Task: estimate the DFT-HSE06 result for Se replacing O in glassy Ta₂O₅ (site-averaged) (remark: this method missed its lab check; a learned potential made the glass).
Answer: vertical trap level above the valence band edge for q = -1 → 0 3.58 eV and vertical defect level below Ec, charge state -1 to 0 1.31 eV

Q: What does r2SCAN+U give for LiFe₄CrO₈ [#12]?
A: The lithium electric field gradient (Vzz) is 0.077 ×10²¹ V/m², the Li-site field-gradient asymmetry parameter is 0.40, the Li NQCC (absolute value) is 0.074 MHz, the highest Li NQR frequency is 0.038 MHz, the chromium electric field gradient (Vzz) is 2.41 ×10²¹ V/m² and the Cr-site field-gradient asymmetry parameter is 0.06.

Q: What does r2SCAN+rVV10 give for CdIn₂SiAs₄ [#121]?
A: The hole eff. mass (ab plane) is 0.51 mₑ and the c-axis hole effective mass is 0.42 mₑ.

Task: estimate the r2SCAN+rVV10 result for CdFe₂S₄ [#121].
Answer: B0 43 GPa

Q: What does r2SCAN with HSE06 band edges give for a Sr-on-Ti antisite in SrTiO₃ [#99] (remark: further charges may be stable; By its imaginary polar vibration the perfect crystal would distort at 0 K, and these numbers are for the undistorted form)?
A: The E(-1/-2) - E_VBM is 0.62 eV and the E_CBM - E(-1/-2) is 2.74 eV.

Q: What does DFT-r2SCAN give for MgGa₆Al [#123]?
A: The second-order elastic constant C11 is 68.2 GPa, the second-order elastic constant C12 is 63.5 GPa, the second-order elastic constant C13 is 50.4 GPa, the second-order elastic constant C33 is 83.8 GPa, the second-order elastic constant C44 is 13.2 GPa and the second-order elastic constant C66 is 11.5 GPa.

Task: estimate the DFT-r2SCAN result for CaZn₄Sn₃ [#123].
Answer: Zn 3d PDOS per atom integrated over occupied states 10, band center ε_3d − EF of occupied Zn states -7.82 eV, Sn 5s PDOS per atom integrated over occupied states 1.7, band center ε_5s − EF of occupied Sn states -7.93 eV, Sn 5p PDOS per atom integrated over occupied states 3.8 and band center ε_5p − EF of occupied Sn states -3.10 eV

Q: What does DFT-HSE06 give for a randomly mixed alloy of (Ga₀.₉₃₇₅Y₀.₀₆₂₅)₂O₃ [#12]?
A: The calculated electronic band gap is 4.2 eV.

Q: What does mTASK give for C₈H₆N₂S₆ [#14] (at 1 GPa)?
A: The calculated Eg (direct) is 1.175 eV.

Q: What does DFT-r2SCAN give for ThNi2Al3 [P6/mmm]?
A: The rigidity modulus is 84 GPa and the Young's modulus is 207 GPa.

Q: What does HSE12 give for RhCo5 [P-62m] (remark: doubtful: it relaxed to a cell whose proportions differ from the given one's by over 8%)?
A: The volume per atom is 13 Å3/atom.

Task: estimate the r2SCAN+rVV10 result for CaZrTi₂O₇ [#2].
Answer: density ρ 4.48 g/cc, energy relative to competing phases -5 meV atom⁻¹ and energy of cohesion 7.01 eV/atom

Q: What does r2SCAN+rVV10 with HSE06 band edges give for Zn vacancy in CdZnSe2 [P-4m2] (in the growth that favours it most) (remark: further charges may be stable)?
A: The defect formation energy at the valence band maximum (q = +3) is 2.05 eV, the defect formation energy at the valence band maximum (q = +2) is 1.63 eV, the defect formation energy at the valence band maximum (q = 0) is 2.16 eV, the defect formation energy at the valence band maximum (q = -1) is 2.37 eV and the defect formation energy at the valence band maximum (q = -2) is 3.23 eV.

Q: What does r2SCANh give for CsAg3Se2 [C2/m]?
A: The calculated direct band gap is 1.04 eV, the density ρ is 6.42 g/cc and the energy relative to competing phases is -17 meV atom⁻¹.

Q: What does r2SCAN+rVV10 give for glassy Y₁₄.₈Si₁₄.₅B₄.₈Al₃O₆₂.₉ (remark: a learned potential made the glass)?
A: The density ρ is 3.706 g/cc, the Young's modulus is 96.4 GPa, the average number of nearest neighbors per cation is 5.01, the average distance between bonded atoms is 1.997 Å and the formation energy per atom (E_form) is -3.32 eV/atom.

Q: What does DFT-r2SCAN give for rhombohedral perovskite PrAlO₃?
A: The aluminum electric field gradient (Vzz) is 0.139 ×10²¹ V/m², the Al-site field-gradient asymmetry parameter is 0.00, the Al NQCC (absolute value) is 0.494 MHz, the highest Al NQR frequency is 0.148 MHz, the oxygen electric field gradient (Vzz) is 2.09 ×10²¹ V/m² and the O-site field-gradient asymmetry parameter is 0.41.

Q: What does DFT-r2SCAN give for the (110) Bi₁₂NiO₂₀ surface [#197] (top layer a half layer of Bi, then 3 O)?
A: The shift of the outer Bi atoms toward the vacuum, relative to the slab midplane is -0.28 Å.

Task: estimate the DFT-r2SCAN result for Rb2PbZnO4 [I-4].
Answer: calculated direct band gap 1.25 eV and calculated band gap with SOC 1.26 eV

Q: What does DFT-r2SCAN give for YNiSi [#62]?
A: The a-axis resistivity at 300 K is 65 uOhm cm, the ρb(300 K) is 28 uOhm cm and the ρc(300 K) is 54 uOhm cm.

Q: What does r2SCAN with spin–orbit coupling give for free carriers (electrons) in ZrTe₃ [#11] (remark: The undoped crystal's own electrons and holes change the coefficient by 10 μV/K or more up to 10²¹ per cm³ at 300 K, up to 10²¹ at 600 K and up to 10²¹ at 900 K, and the second set's often at heavier doping and lower temperature too. Those values hang on the overlap, and on giving electrons and holes the same relaxation time. r2SCAN can close a real gap. HSE06 gives these bands no gap)?
A: The thermopower at 900 K for a doping level of 1e+18 cm⁻³ is -46 uV/K, the thermopower at 900 K for a doping level of 1e+19 cm⁻³ is -46 uV/K, the thermopower at 900 K for a doping level of 1e+20 cm⁻³ is -44 uV/K and the thermopower at 900 K for a doping level of 1e+21 cm⁻³ is -30 uV/K.

Q: What does vdW-DF3-opt2 give for GeSbTe [#164]?
A: The volume per atom is 29 Å3/atom.

Q: What does PBEsol with spin–orbit coupling give for ThRhSn [#189]?
A: The Drude plasma energy is 2.1 eV, the rms Fermi velocity is 0.39 ×10⁶ m/s, the DOS at EF summed over both spin channels is 0.23 per eV per atom, the electron-phonon coupling strength is 0.16, the electron–phonon transport coupling constant λtr is 0.17 and the λtr-weighted median phonon energy is 10 meV.

Task: estimate the r2SCAN+rVV10 result for La4GeBi2Se [P2/m].
Answer: La 5d PDOS per atom integrated over occupied states 2.0, La 4f PDOS per atom integrated over occupied states 0.1, band center ε_4f − EF of occupied La states -1.30 eV, Ge 4s PDOS per atom integrated over occupied states 1.4, band center ε_4s − EF of occupied Ge states -7.29 eV and Ge 4p PDOS per atom integrated over occupied states 3.1

Q: What does DFT-r2SCAN give for Fr₃BeH₅ [#140]?
A: The formation enthalpy is -0.3 eV/atom.